Calculated properties

Boltzmann equation in the hybrid HSE06 predicts that KUO₃ in Pm3̄m, no. 221 has a coherence fraction κC/κL at 300 K (HSE06, BTE) of 5.54 % and a mean relative phonon linewidth at 300 K (BTE, HSE06) of 3.49 %.